Computed values

Q: What does DFT (r2SCAN) give for NaNiUS3 [Cmcm]?
A: The hull distance is 10 meV per atom, the atomisation energy per atom is 4.74 eV atom⁻¹, the DOS at the Fermi level is 0.29 per eV per atom, the γ_bare is 4.08 mJ/(mol K²), the calculated density is 5.53 g/cm3 and the formation energy with SOC is -1.403 eV atom⁻¹.

Q: What does DFT (r2SCAN) give for BaMg2NiZn [P4/mmm, No. 123]?
A: The hull distance is 103 meV per atom, the atomisation energy per atom is 2.40 eV atom⁻¹, the DOS at the Fermi level is 0.49 per eV per atom, the γ_bare is 5.75 mJ/(mol K²) and the calculated density is 4.31 g/cm3.

Task: estimate the DFT (r2SCAN) result for ZnMnAlS4 [Imma].
Answer: hull distance 23 meV per atom, atomisation energy per atom 3.92 eV atom⁻¹, DOS at the Fermi level 0.23 per eV per atom, γ_bare 3.85 mJ/(mol K²) and calculated density 3.60 g/cm3

Task: estimate the DFT (r2SCAN) result for Sr2Cu4ZnGa3 [P-4m2, No. 115].
Answer: hull distance 53 meV per atom, atomisation energy per atom 3.19 eV atom⁻¹, DOS at the Fermi level 0.48 per eV per atom, γ_bare 11.2 mJ/(mol K²) and calculated density 6.23 g/cm3

Task: estimate the DFT (r2SCAN) result for LaCrGa5 [P4/mmm, No. 123].
Answer: hull distance 132 meV per atom, atomisation energy per atom 3.39 eV atom⁻¹, DOS at the Fermi level 0.33 per eV per atom, γ_bare 5.46 mJ/(mol K²) and calculated density 6.37 g/cm3

Q: What does DFT (r2SCAN) give for La2RhAuC [P4/mmm]?
A: The hull distance is 67 meV per atom, the atomisation energy per atom is 5.50 eV atom⁻¹, the DOS at the Fermi level is 0.41 per eV per atom, the γ_bare is 4.75 mJ/(mol K²), the calculated density is 8.82 g/cm3 and the formation energy with SOC is -0.638 eV atom⁻¹.

Task: estimate the DFT (r2SCAN) result for SrNi3Ga2 [P6/mmm, No. 191].
Answer: hull distance 0.0 meV per atom, atomisation energy per atom 3.96 eV atom⁻¹, DOS at the Fermi level 0.25 per eV per atom, γ_bare 3.48 mJ/(mol K²) and calculated density 7.14 g/cm3

Task: estimate the DFT (r2SCAN) result for VRhPdZn [P4mm, No. 99].
Answer: hull distance 70 meV per atom, atomisation energy per atom 4.37 eV atom⁻¹, DOS at the Fermi level 0.44 per eV per atom, γ_bare 4.20 mJ/(mol K²) and calculated density 9.77 g/cm3

Q: What does DFT (r2SCAN) give for Cu2ZnSnSe3S [Cm, No. 8]?
A: The hull distance is 20 meV per atom, the atomisation energy per atom is 3.38 eV atom⁻¹, the DOS at the Fermi level is 0.002 per eV per atom, the γ_bare is 0.048 mJ/(mol K²), the calculated density is 5.42 g/cm3 and the formation energy with SOC is -0.491 eV atom⁻¹.

Task: estimate the r2SCAN+U result for Mn3SbO8 [P63mc].
Answer: hull distance 95 meV per atom, DOS at the Fermi level 0.22 per eV per atom, γ_bare 6.4 mJ/(mol K²), calculated density 5.14 g/cm3 and formation energy with SOC -1.734 eV atom⁻¹

Q: What does DFT (r2SCAN) give for K3AcOs2O9 [P-3m1, No. 164]?
A: The hull distance is 66 meV per atom, the atomisation energy per atom is 5.03 eV atom⁻¹, the DOS at the Fermi level is 0.29 per eV per atom, the γ_bare is 10.2 mJ/(mol K²), the calculated density is 6.66 g/cm3 and the formation energy with SOC is -1.843 eV atom⁻¹.

Task: estimate the DFT (r2SCAN) result for LaCu6Au6 [Immm, No. 71].
Answer: hull distance 21 meV per atom, atomisation energy per atom 3.94 eV atom⁻¹, DOS at the Fermi level 0.31 per eV per atom, γ_bare 9.5 mJ/(mol K²), calculated density 13.56 g/cm3 and formation energy with SOC -0.265 eV atom⁻¹

Task: estimate the DFT (r2SCAN) result for Ag5AuSe4 [C2/m, No. 12].
Answer: hull distance 69 meV per atom, atomisation energy per atom 2.85 eV atom⁻¹, DOS at the Fermi level 0.19 per eV per atom, γ_bare 4.5 mJ/(mol K²), calculated density 8.15 g/cm3 and formation energy with SOC -0.063 eV atom⁻¹

Q: What does DFT (r2SCAN) give for NbWMo6 [P4/mmm, No. 123]?
A: The hull distance is 5 meV per atom, the atomisation energy per atom is 6.07 eV atom⁻¹, the DOS at the Fermi level is 0.41 per eV per atom, the γ_bare is 7.76 mJ/(mol K²), the calculated density is 11.11 g/cm3 and the formation energy with SOC is -0.046 eV atom⁻¹.

Q: What does r2SCAN+rVV10 give for Pt3GaO8 [R-3m, No. 166]?
A: The hull distance is 134 meV per atom, the atomisation energy per atom is 4.50 eV atom⁻¹, the DOS at the Fermi level is 0.51 per eV per atom, the γ_bare is 14.3 mJ/(mol K²), the calculated density is 9.37 g/cm3 and the formation energy with SOC is -0.845 eV atom⁻¹.

Q: What does DFT (r2SCAN) give for Ni9ZnSb2 [P4/mmm, No. 123]?
A: The hull distance is 13 meV per atom, the atomisation energy per atom is 4.15 eV atom⁻¹, the DOS at the Fermi level is 0.50 per eV per atom, the γ_bare is 14.0 mJ/(mol K²), the calculated density is 9.62 g/cm3 and the formation energy with SOC is -0.112 eV atom⁻¹.

Task: estimate the DFT (r2SCAN) result for ScPd2Sb [Fm-3m, No. 225].
Answer: hull distance 105 meV per atom, atomisation energy per atom 4.54 eV atom⁻¹, DOS at the Fermi level 0.32 per eV per atom, γ_bare 3.04 mJ/(mol K²), calculated density 8.90 g/cm3 and formation energy with SOC -0.841 eV atom⁻¹

Q: What does DFT (r2SCAN) give for Fe4Pd5Au [P4/mmm, No. 123]?
A: The hull distance is 15 meV per atom, the atomisation energy per atom is 4.38 eV atom⁻¹, the DOS at the Fermi level is 0.65 per eV per atom, the γ_bare is 15.2 mJ/(mol K²), the calculated density is 11.11 g/cm3 and the formation energy with SOC is -0.124 eV atom⁻¹.

Task: estimate the DFT (r2SCAN) result for WPd12In3 [P4/mmm, No. 123].
Answer: hull distance 16 meV per atom, atomisation energy per atom 4.41 eV atom⁻¹, DOS at the Fermi level 0.39 per eV per atom, γ_bare 14.6 mJ/(mol K²), calculated density 11.94 g/cm3 and formation energy with SOC -0.380 eV atom⁻¹

Q: What does DFT (r2SCAN) give for HfZr3Rh2 [P4mm]?
A: The hull distance is 14 meV per atom, the atomisation energy per atom is 6.32 eV atom⁻¹, the DOS at the Fermi level is 0.70 per eV per atom, the γ_bare is 9.90 mJ/(mol K²), the calculated density is 9.54 g/cm3 and the formation energy with SOC is -0.607 eV atom⁻¹.

Q: What does DFT (r2SCAN) give for EuPdAl4Si2 [P4/mmm, No. 123]?
A: The hull distance is 0.0 meV per atom, the atomisation energy per atom is 4.28 eV atom⁻¹, the DOS at the Fermi level is 0.24 per eV per atom, the γ_bare is 4.64 mJ/(mol K²) and the calculated density is 4.84 g/cm3.

Task: estimate the DFT (r2SCAN) result for PdHf3S6 [R-3].
Answer: hull distance 57 meV per atom, atomisation energy per atom 5.66 eV atom⁻¹, DOS at the Fermi level 0.09 per eV per atom, γ_bare 2.2 mJ/(mol K²), calculated density 6.73 g/cm3 and formation energy with SOC -1.568 eV atom⁻¹

Task: estimate the DFT (r2SCAN) result for RhPtCuZn [F-43m, No. 216].
Answer: hull distance 64 meV per atom, atomisation energy per atom 4.41 eV atom⁻¹, DOS at the Fermi level 0.74 per eV per atom, γ_bare 7.00 mJ/(mol K²), calculated density 13.27 g/cm3 and formation energy with SOC -0.279 eV atom⁻¹

Q: What does DFT (r2SCAN) give for TbAgPb [P63mc, No. 186] (remark: 4f levels left out)?
A: The hull distance is 0.0 meV per atom, the DOS at the Fermi level is 0.13 per eV per atom, the γ_bare is 0.90 mJ/(mol K²), the calculated density is 10.58 g/cm3 and the formation energy with SOC is -0.537 eV atom⁻¹.